compound  symmetry  theory  result
Mo2SbTi  #131  SevenNet-0 (machine-learned potential)  isotropic shear modulus μ (Hill approximation) 58.02 GPa; Young's modulus (Voigt–Reuss–Hill average) 159.1 GPa; elastic stiffness c11 351.6 GPa; elastic stiffness c12 142.2 GPa; elastic stiffness c13 138.9 GPa; elastic stiffness c33 307.6 GPa
Al3As2InSb2  #156  GGA-PBEsol  isotropic shear modulus μ (Hill approximation) 26.72 GPa; Young's modulus (Voigt–Reuss–Hill average) 69.19 GPa; elastic stiffness c11 92.88 GPa; elastic stiffness c12 41.59 GPa; elastic stiffness c13 30.61 GPa; elastic stiffness c33 114.5 GPa
Ca2GeZn  #225  AM05  isotropic shear modulus μ (Hill approximation) 33.15 GPa; Young's modulus (Voigt–Reuss–Hill average) 78.97 GPa; elastic stiffness c11 75.44 GPa; elastic stiffness c12 26.18 GPa; elastic stiffness c44 40.45 GPa; Poisson's ratio (Voigt–Reuss–Hill average) 0.191
HfIrCu  Cmcm  PET-OMAD-S (machine-learned potential)  isotropic shear modulus μ (Hill approximation) 68.91 GPa; Young's modulus (Voigt–Reuss–Hill average) 184.4 GPa; Poisson's ratio (Voigt–Reuss–Hill average) 0.338; longitudinal wave velocity of the polycrystalline aggregate 4.299 km s⁻¹; isotropic aggregate VS 2.125 km s⁻¹; θD^el 283.3 K
BaSr2In3Sn3H3  R3  PET-OMAD-S (machine-learned potential)  isotropic shear modulus μ (Hill approximation) 19.92 GPa; Young's modulus (Voigt–Reuss–Hill average) 50.39 GPa; maximum zone-centre vibrational frequency of the computational cell 1062 cm⁻¹; mixing enthalpy with respect to P3m1 BaInSnH and P3m1 SrInSnH 0.290 meV atom⁻¹; Poisson's ratio (Voigt–Reuss–Hill average) 0.265; longitudinal wave velocity of the polycrystalline aggregate 3.287 km s⁻¹
mercury(II) metavanadate  #12  PET-OMat-S (machine-learned potential)  isotropic shear modulus μ (Hill approximation) 19.98 GPa; Young's modulus (Voigt–Reuss–Hill average) 51.74 GPa; Poisson's ratio (Voigt–Reuss–Hill average) 0.294; longitudinal wave velocity of the polycrystalline aggregate 3.820 km s⁻¹; isotropic aggregate VS 2.062 km s⁻¹; θD^el 274.0 K
Co7Ru  #47  SevenNet-0 (machine-learned potential)  isotropic shear modulus μ (Hill approximation) 55.90 GPa; Young's modulus (Voigt–Reuss–Hill average) 152.3 GPa; Poisson's ratio (Voigt–Reuss–Hill average) 0.362; longitudinal wave velocity of the polycrystalline aggregate 5.204 km s⁻¹; isotropic aggregate VS 2.417 km s⁻¹; θD^el 362.9 K
Ga3MgNi4  #166  PET-OMat-S (machine-learned potential)  isotropic shear modulus μ (Hill approximation) 44.12 GPa; Young's modulus (Voigt–Reuss–Hill average) 119.1 GPa; elastic stiffness c11 225.9 GPa; elastic stiffness c12 103.6 GPa; elastic stiffness c13 75.53 GPa; elastic stiffness c33 231.1 GPa
Zn2As2O7  P-1  MACE-MPA-0 (machine-learned potential)  isotropic shear modulus μ (Hill approximation) 35.92 GPa; Young's modulus (Voigt–Reuss–Hill average) 95.88 GPa; Poisson's ratio (Voigt–Reuss–Hill average) 0.335; longitudinal wave velocity of the polycrystalline aggregate 5.546 km s⁻¹; isotropic aggregate VS 2.765 km s⁻¹; θD^el 396.8 K
CdMg2O4Zn  #160  MACE-MPA-0 (machine-learned potential)  isotropic shear modulus μ (Hill approximation) 68.48 GPa; Young's modulus (Voigt–Reuss–Hill average) 178.2 GPa; elastic stiffness c11 248.7 GPa; elastic stiffness c12 100.6 GPa; elastic stiffness c13 91.87 GPa; elastic stiffness c33 280.1 GPa
CoFePd4Si10  #12  PET-OMat-S (machine-learned potential)  isotropic shear modulus μ (Hill approximation) 25.29 GPa; Young's modulus (Voigt–Reuss–Hill average) 71.63 GPa; Poisson's ratio (Voigt–Reuss–Hill average) 0.416; longitudinal wave velocity of the polycrystalline aggregate 5.261 km s⁻¹; isotropic aggregate VS 1.995 km s⁻¹; θD^el 283.6 K
Al6Rh4TaTi  #139  MACE-MPA-0 (machine-learned potential)  isotropic shear modulus μ (Hill approximation) 88.07 GPa; Young's modulus (Voigt–Reuss–Hill average) 227.6 GPa; maximum zone-centre vibrational frequency of the computational cell 356.1 cm⁻¹; mixing enthalpy with respect to P4/mmm TiRh2Al3 and P4/mmm TaRh2Al3 3.139 meV atom⁻¹; Poisson's ratio (Voigt–Reuss–Hill average) 0.292; longitudinal wave velocity of the polycrystalline aggregate 6.258 km s⁻¹
Br4Cs3F4Rb  #38  HSE  isotropic shear modulus μ (Hill approximation) 6.42 GPa; Young's modulus (Voigt–Reuss–Hill average) 17.09 GPa; mixing enthalpy with respect to I4/mmm RbBrF and I4/mmm CsBrF 4.101 meV atom⁻¹; Poisson's ratio (Voigt–Reuss–Hill average) 0.332; longitudinal wave velocity of the polycrystalline aggregate 2.540 km s⁻¹; isotropic aggregate VS 1.275 km s⁻¹
La4NiPd3Zn2  #8  MACE-MPA-0 (machine-learned potential)  isotropic shear modulus μ (Hill approximation) 17.03 GPa; Young's modulus (Voigt–Reuss–Hill average) 46.96 GPa; maximum zone-centre vibrational frequency of the computational cell 156.5 cm⁻¹; mixing enthalpy with respect to Immm La2Ni2Zn and Immm La2Pd2Zn 1.203 meV atom⁻¹; Poisson's ratio (Voigt–Reuss–Hill average) 0.379; longitudinal wave velocity of the polycrystalline aggregate 3.348 km s⁻¹
Cd2Ir3Sr6Zn  #8  MACE-MPA-0 (machine-learned potential)  isotropic shear modulus μ (Hill approximation) 9.30 GPa; Young's modulus (Voigt–Reuss–Hill average) 24.41 GPa; maximum zone-centre vibrational frequency of the computational cell 210.1 cm⁻¹; mixing enthalpy with respect to R3m Sr2IrZn and R3m Sr2IrCd -1.653 meV atom⁻¹; Poisson's ratio (Voigt–Reuss–Hill average) 0.312; longitudinal wave velocity of the polycrystalline aggregate 2.494 km s⁻¹
Ga2MgPt2Sc  #164  PET-MAD-S 1.6 (machine-learned potential)  isotropic shear modulus μ (Hill approximation) 44.79 GPa; Young's modulus (Voigt–Reuss–Hill average) 118.6 GPa; elastic stiffness c11 223.4 GPa; elastic stiffness c12 124.4 GPa; elastic stiffness c13 60.41 GPa; elastic stiffness c33 134.7 GPa